FePd3Pt2 (P21/m) by r²SCAN => unit cell volume 176.4 Å³, number of formula units Z 2, volume per atom 14.70 Å³
FeCr3O6 (R3) by r²SCAN => cell volume (hexagonal axes) 292.8 Å³, number of formula units Z 3, volume per atom 9.760 Å³
Hf4NiC2 (Cmcm) by r²SCAN => cell volume 422.2 Å³, number of atoms in the cell 28
Sr2MnZnO2Se2 (Cm) by r²SCAN => cell volume V (Z = 2) 336.0 Å³
CaZn4 (I4/mmm) by HSE06 => cell volume (10 atoms) 195.4 Å³
Mn2Co5Ni (P4/mmm) by GGA-PBEsol (remark: doubtful) => unit cell volume 81.61 Å³, number of formula units Z 1, volume per atom 10.20 Å³
Cr3Pd2 (Fmmm) by rMS-RPBEl => cell volume 255.3 Å³, number of atoms in the cell 20
Rb2PtC2 (P-3m1) by PET-OMat-S (machine-learned potential) => volume of the conventional unit cell (5 atoms) 135.6 Å³